Calculated properties

Formula	Space group	System	Functional	Remark	Result
C9H13ClN2O6	P21, monoclinic	-	r2SCAN+rVV10	-	m_e* (DOS) 12 m₀; 300 K effective density of conduction-band states N_C 1e+21 per cm³; gap to the next-higher conduction band 0.00 eV; hole mass 6.6 m₀; density of states effective mass of holes 13 m₀; effective density of states in the valence band at 300 K 1.1e+21 per cm³
F6TiZn	R-3, rhombohedral	titanium-site niobium	r2SCAN with HSE06 band edges	further charges may be stable	ZPL (h⁺ capture at q = 0) 5.16 eV; Franck-Condon shift d_FC for capture of a hole by a center of charge 0 1.17 eV; mean phonon energy ħω for hole capture at q = 0 71 meV; lower limit on the Huang–Rhys factor for hole capture by a center of charge 0 16.5; emission peak energy for radiative hole capture in charge state 0 3.99 eV
a-TiTaCu (atomic ratio Ti:Ta:Cu = 55:30:15)	-	-	r²SCAN	a learned potential made the glass; some cells are partly ordered; this method failed its lab check	total thermal conductivity (T = 600 K) 9.75 W/m·K
InGa2Al	Pmmm	-	PBEsol	-	frequency of the lowest Γ-point optical mode (negative values denote imaginary frequencies) 12.15 1/cm
melt-quenched amorphous Nb19.5Ti10.5O69.9	-	-	r2SCAN+rVV10	a learned potential made the glass	mass per unit volume 4.209 g cm⁻³; Young modulus 83.434 GPa; average number of nearest neighbors per cation 5.587; average nearest-neighbor bond length 1.951 Å; formation energy per atom (E_form) -2.983 eV atom⁻¹
S6Sc4Y	Cmcm, orthorhombic	-	r²SCAN	-	T_vis of a 10 nm film 83 %; spectral width of the hyperbolic regime 0.42 eV; mean imaginary part of the interband dielectric function from 800 to 2500 nm 10
CuFO2	C2221, orthorhombic	-1% equibiaxial strain in (001)	HLE17	-	mean density of states in a window of roughly ±0.2 eV centred on E_F 0.177 states/eV per atom
interface between CrSi and Si (110), with interfacial Ag	-	-	r²SCAN	-	interface energy 1.18 J m⁻²